DFT results

r²SCAN+rVV10 run on Y5As4Te in Immm finished: elastic constant (C44) = 40.0 GPa, elastic constant (C55) = 84.3 GPa, elastic constant (C66) = 41.1 GPa